Simulation summary

At the HSE06 with r2SCAN's spin-orbit shift level, PtSeS on PtTeSe shows a calculated Eg(PtTeSe) of 1.13 eV and a calculated Eg(PtSeS) of 2.11 eV. At the HSE06 with r2SCAN's spin-orbit shift level, MoSeS on SnS2 shows a calculated Eg(SnS2) of 2.46 eV and a calculated Eg(MoSeS) of 1.94 eV. According to HSE06 with r2SCAN's spin-orbit shift, WTe2 on MoTe2 has a calculated Eg(MoTe2) of 1.367 eV and a calculated Eg(WTe2) of 1.139 eV. According to HSE06 with r2SCAN's spin-orbit shift, a BiClTe/GaS heterobilayer has a calculated Eg(GaS) of 3.30 eV. At the HSE06 with r2SCAN's spin-orbit shift level, arsenene on ZrNI shows a calculated Eg(ZrNI) of 1.168 eV and a calculated Eg(arsenene) of 2.117 eV. According to HSE06 with r2SCAN's spin-orbit shift, a HfSe2/HfS3 heterobilayer has a calculated Eg(HfS3) of 1.94 eV and a calculated Eg(HfSe2) of 1.13 eV. According to HSE06 with r2SCAN's spin-orbit shift, a WSe2/HfNI heterobilayer has a calculated Eg(HfNI) of 1.37 eV and a calculated Eg(WSe2) of 1.72 eV. According to HSE06 with r2SCAN's spin-orbit shift, WTeSe on PtS2 has a calculated Eg(PtS2) of 2.621 eV and a calculated Eg(WTeSe) of 1.493 eV.